Simulation summary

1. Au2 Bi5 Sr4 [P2/m, no. 10]: r²SCAN+rVV10 density of states at the Fermi level with spin-orbit coupling 0.38 per eV per atom
2. Co1 Mg8 Sn2 [C2/m, no. 12]: r2SCAN density of states at the Fermi level with spin-orbit coupling 0.39 per eV per atom
3. Co1 La3 Te1 [Pnma, no. 62]: r²SCAN+rVV10 density of states at the Fermi level with spin-orbit coupling 0.42 per eV per atom
4. Bi3 Sn1 [R$\bar{3}$m, no. 166]: r²SCAN+rVV10 density of states at the Fermi level with spin-orbit coupling 0.47 per eV per atom
5. Ir1 Ta4 [I4/m, no. 87]: r2SCAN density of states at the Fermi level with spin-orbit coupling 0.52 per eV per atom, E$_{coh}$ with spin-orbit coupling 7.64 eV/atom
6. Y6TeSe5 [C2/m]: r²SCAN+rVV10 density of states at the Fermi level with spin-orbit coupling 0.42 per eV per atom
7. Au2 Ga3 Mg4 [P$\bar{1}$, no. 2]: r2SCAN density of states at the Fermi level with spin-orbit coupling 0.27 per eV per atom
8. Cd1 Ce1 Pt1 [P$\bar{6}$2m, no. 189]: r2SCAN density of states at the Fermi level with spin-orbit coupling 1.10 per eV per atom
9. Ca1 La1 Pt1 [P4/mmm, no. 123]: r2SCAN density of states at the Fermi level with spin-orbit coupling 0.68 per eV per atom, E$_{coh}$ with spin-orbit coupling 4.54 eV/atom
10. Al3 Hf3 Pd1 [Cmcm, no. 63]: r2SCAN density of states at the Fermi level with spin-orbit coupling 0.49 per eV per atom
11. Ta$_7$Co$_6$ μ phase: r2SCAN density of states at the Fermi level with spin-orbit coupling 0.96 per eV per atom, E$_{coh}$ with spin-orbit coupling 6.34 eV/atom
12. Eu1 Ge7 Ir3 [R$\bar{3}$c, no. 167]: r2SCAN density of states at the Fermi level with spin-orbit coupling 0.36 per eV per atom
13. Bi1 P3 Sc4 [P6$_3$/mmc, no. 194]: r2SCAN density of states at the Fermi level with spin-orbit coupling 0.29 per eV per atom
14. Ir1 Mn1 Ru1 Si1 [F$\bar{4}$3m, no. 216]: r2SCAN density of states at the Fermi level with spin-orbit coupling 0.37 per eV per atom, E$_{coh}$ with spin-orbit coupling 5.67 eV/atom
15. Ca2Ga5Sn [Cmcm]: r2SCAN density of states at the Fermi level with spin-orbit coupling 0.30 per eV per atom
16. GaHf3N2 [P63/mmc]: r2SCAN density of states at the Fermi level with spin-orbit coupling 0.36 per eV per atom
17. Ba4 Br2 Sn1 Te1 [P2/m, no. 10]: r²SCAN+rVV10 density of states at the Fermi level with spin-orbit coupling 0.17 per eV per atom
18. Sc6AuGa5 [Cmmm]: r2SCAN density of states at the Fermi level with spin-orbit coupling 0.58 per eV per atom
19. Al2 Cr1 Ir2 Mg1 Ti2 [P$\bar{4}$m2, no. 115]: r2SCAN density of states at the Fermi level with spin-orbit coupling 0.20 per eV per atom, E$_{coh}$ with spin-orbit coupling 5.00 eV/atom
20. FeIr6Zn [P4/mmm]: r2SCAN density of states at the Fermi level with spin-orbit coupling 0.85 per eV per atom, E$_{coh}$ with spin-orbit coupling 5.59 eV/atom
21. Au1 Ga1 V1 [C2/m, no. 12]: r2SCAN density of states at the Fermi level with spin-orbit coupling 0.32 per eV per atom
22. Nb1 Ni1 Ta1 [Fmmm, no. 69]: r2SCAN density of states at the Fermi level with spin-orbit coupling 1.04 per eV per atom, E$_{coh}$ with spin-orbit coupling 6.36 eV/atom
23. Pa1 Po2 [Immm, no. 71]: r²SCAN+rVV10 density of states at the Fermi level with spin-orbit coupling 0.72 per eV per atom
24. Au13 In2 [P$\bar{1}$, no. 2]: r2SCAN density of states at the Fermi level with spin-orbit coupling 0.30 per eV per atom
25. Sr2Ir2Ga [C2/c]: r2SCAN density of states at the Fermi level with spin-orbit coupling 0.55 per eV per atom
26. V12PdPt3 [Pmmm]: r2SCAN density of states at the Fermi level with spin-orbit coupling 1.05 per eV per atom
27. Ga2 Sn1 Zn2 [I4/mmm, no. 139]: r2SCAN density of states at the Fermi level with spin-orbit coupling 0.31 per eV per atom
28. Cs2DyNp3O12 [R-3m]: r2SCAN density of states at the Fermi level with spin-orbit coupling 0.69 per eV per atom
29. O7 Pu1 Rb12 [R$\bar{3}$, no. 148]: r²SCAN+rVV10 density of states at the Fermi level with spin-orbit coupling 0.10 per eV per atom
30. Ca2Pt2AsP [Pmc21]: r2SCAN density of states at the Fermi level with spin-orbit coupling 0.09 per eV per atom
31. Ba12Ir2Au5 [C2/m]: r2SCAN density of states at the Fermi level with spin-orbit coupling 0.62 per eV per atom
32. Ni1 Pt1 Rh1 Sn1 [F$\bar{4}$3m, no. 216]: r2SCAN density of states at the Fermi level with spin-orbit coupling 0.80 per eV per atom